Computed values

## Ti2SiC [P63/mmc, hexagonal]
isotropic Eliashberg theory in PBEsol results
isotropic Eliashberg Tc: 0.0 K

## HfTiGaC [P-3m1, trigonal]
isotropic Eliashberg theory in PBEsol results
isotropic Eliashberg Tc: 0.0 K

## BaIrIn2 [Cmcm, orthorhombic]
isotropic Eliashberg theory in PBEsol results
isotropic Eliashberg Tc: 0.2 K

## C49 HfSi2 [Cmcm, orthorhombic]
isotropic Eliashberg theory in r²SCAN results
isotropic Eliashberg Tc: 0.0 K